{"formula": "ZrTeHI", "sg": "R3m", "case": "sheet, 1 layer", "xc": "HSE06+D3(BJ)", "calculated minimum vertical band gap [eV]": 2.419, "direction-averaged hole mass mh (harmonic mean) [mₑ]": 0.612}
{"formula": "zircon-type LuVO₄", "sg": "I4₁/amd, #141", "case": "biaxially strained by +0.8% in the (001) plane", "xc": "r2SCAN", "lowest zone-center optical phonon frequency (negative if imaginary) [cm⁻¹]": 106.1}
{"formula": "rhombohedral Ag₂Au₃F₆", "sg": "R3̄c, #167", "xc": "r2SCAN", "interband contribution to ε2 at 0.5 eV": 0.83, "interband contribution to ε2 at 0.75 eV": 4.0, "interband contribution to ε2 at 1 eV": 2.3, "interband contribution to ε2 at 1.25 eV": 0.77, "interband contribution to ε2 at 1.5 eV": 0.28, "interband contribution to ε2 at 2 eV": 0.79}
{"formula": "orthorhombic Ni₂GeSe", "sg": "Pmma, #51", "case": "(111) surface plane", "xc": "r2SCAN+rVV10", "surface energy per unit area [J m-2]": 0.87}
{"formula": "hexagonal Ti₂IrGa₃", "sg": "P6₃/mmc, #194", "xc": "r2SCAN", "volume per atom [Å3/atom]": 15.4}
{"formula": "AuPO4", "sg": "C2/c", "xc": "HSE06", "ε∞": 3.49, "refraction index": 1.87, "birefringence magnitude": 0.248, "R (below Eg)": 0.092, "αe [Å³ per formula unit]": 9.21}
{"formula": "cubic ZrNiPtIn", "sg": "F4̄3m, #216", "xc": "r2SCAN", "CIELAB lightness": 72, "redness (a*)": -2, "b* coordinate in CIELAB colour space": 4, "CIELAB chroma C*": 4}
{"formula": "orthorhombic CaPdSb₂", "sg": "Cmcm, #63", "xc": "r2SCAN+rVV10", "density of electronic states at εF [per eV per atom]": 0.35}
{"formula": "tetragonal MgCdZn₂Se₄", "sg": "I4̄2m, #121", "xc": "r2SCAN+rVV10 and r2SCAN", "frequency of the strongest IR mode [cm⁻¹]": 285, "IR intensity of the most intense mode [km/mol]": 385, "total IR intensity [km/mol]": 1575, "maximum polar-mode LO frequency ωLO [cm⁻¹]": 329}
{"formula": "cubic Ag₃TiTe₄", "sg": "P4̄3m, #215", "xc": "Meep, on r2SCAN+rVV10", "wire-grid ER (365 nm) [dB]": 16.6, "TM transmittance of the wire grid at 365 nm [%]": 69}
{"formula": "monoclinic ZnGa₆Sn₂", "sg": "C2/m, #12", "xc": "r2SCAN", "real dielectric function ε1(633 nm)": -27, "ε2 at 633 nm": 28}
{"formula": "rhombohedral Ga₃O₃(AsO₄)", "sg": "R3m, #160", "xc": "HSE06", "calculated E_gap [eV]": 4.67}